We ran GGA-PBE on KZn2Si2 in I4/mmm, tetragonal and found that its volume of the conventional unit cell (Z = 2) is 197.6 Å³.

When NiPdSi2 in Pmc2_1, orthorhombic is calculated with r²SCAN, the volume of the conventional unit cell is 106.6 Å³ and the number of atoms in the cell is 8.

When LaAsS in Pnma, orthorhombic is calculated with PET-MAD-S 1.6 (machine-learned potential), the volume of the conventional unit cell (12 atoms) is 290.7 Å³ and the volume per atom is 24.23 Å³.

When ZnO (zinc monoxide) in P6_3/mmc, hexagonal is calculated with r²SCAN, the volume of the conventional unit cell is 39.32 Å³ and the number of formula units Z is 2.